Computed values

Q: What does SevenNet-l3i5+D3(BJ) (machine-learned potential) give for ordered In0.75Al0.25N in P3m1?
A: The unit cell volume is 115.1 Å³, the number of atoms in the cell is 8 and the volume per atom is 14.39 Å³.